First-principles data

At the r2SCAN level, ZrRe4Si2 (space group Cmmm, #65) shows a density of 13.42 g/cm³, a cohesive energy E_c of 6.86 eV per atom and a density of states at the Fermi energy of 0.43 per eV per atom.
At the r2SCAN level, NaBeSbF6 (space group P21, #4) shows a density of 3.38 g/cm³, an energy above the convex hull of competing phases of 45 meV/atom and a cohesive energy E_c of 4.33 eV per atom.
At the PBEsol level, SrZnSbF (space group P4/nmm) (remark: without LO-TO splitting) shows a top zone-centre optical mode of 259 1/cm.
According to HSE06 with spin-orbit coupling, CsLiHgCl4 (space group I-4, #82) has a Rashba parameter at the conduction band minimum (HSE06) of 0.01 eV Å, a valley splitting at the valence band maximum (HSE06) of 0.000 meV and a HSE06 lowest direct band gap minus fundamental band gap, both including spin–orbit coupling of 0.00 eV.
According to PBEsol, tetragonal calcium acetylide (at p = 10 GPa) has an elastic stiffness coefficient c11 of 159.1 GPa, an elastic stiffness coefficient c12 of 82.56 GPa, an elastic stiffness coefficient c13 of 23.43 GPa, an elastic stiffness coefficient c33 of 368.1 GPa and an elastic stiffness coefficient c44 of -3.32 GPa.
At the r2SCAN level, the (21-30) face of AgCuO2 (space group P63/mmc, #194) shows a surface energy γ of 0.99 J m-2.
At the HSE06 with spin-orbit coupling level, antiperovskite Na3OCl shows a HSE06+SOC band gap of 3.62 eV, an energy separation between the VBM and the split-off band in HSE06 of 0.036 eV, a VB-edge spin splitting Δ_v from HSE06 of 0.000 meV, a VBM Rashba splitting coefficient calculated with HSE06 of 0.00 eV Å, a HSE06 spin splitting at the conduction band minimum of 0.000 meV and a Rashba parameter at the conduction band minimum (HSE06) of 0.00 eV Å.
According to GW (G0W0@PBE), ordered GaP0.2As0.8 (space group I-4, #82) has a calculated E_g of 1.20 eV. Experimentally, GaP0.2As0.8 (alloy, F-43m) has a band gap of 1.67 eV (polycrystal, 1e+17 carriers per cm³, 300 K, direct, electroreflectance).
At the r2SCAN level, Cs7GdO5 (space group P1, #1) shows a density of 5.18 g/cm³, an energy above the convex hull of competing phases of 10 meV/atom and a cohesive energy E_c of 3.40 eV per atom.
According to r2SCAN+rVV10, BaAgO2(NO3) (space group C2221, #20) has a magnetization M of 0.00 Bohr magnetons per atom.
According to G0W0 with the Bethe-Salpeter equation (from r2SCAN), K2CaSnO4 (space group P2/m) has a calculated optical energy gap from BSE on top of G0W0 of 3.92 eV, a lowest direct exciton energy (G0W0+BSE) of 3.92 eV and a calculated electron–hole binding energy counted in the optical gap E_opt of 0.45 eV.
According to r2SCAN, LuZr2N2 (space group R-3m, #166) has a largest site-resolved magnetic moment of 0.05 Bohr magnetons, a saturation magnetic polarisation J_s of 0.06 T, a magnitude of the spin polarisation of the Fermi-level density of states of 39 % and an energy of the lowest non-ferromagnetic order relative to the ferromagnetic state of 3 meV per magnetic atom.
At the r2SCAN+rVV10 level, a sheet of MoPI (space group P63mc) (1 layer) shows a cleaving energy of 0.85 J m-2.
According to r2SCAN+rVV10, MgSbAs (space group I212121) has a ΔH_f of -0.33 eV per atom.
At the HSE06 level, Y2Se3Br (space group C2/m, #12) shows a calculated minimum direct energy gap of 2.19 eV.
According to PBEsol, BaMg2Sb2 (space group P-3m1, #164) (+1.6% (0001) biaxial strain) has an E_strain of 3.987 meV/atom and an average in-plane normal stress (+ tensile, − compressive) of 1.244 GPa.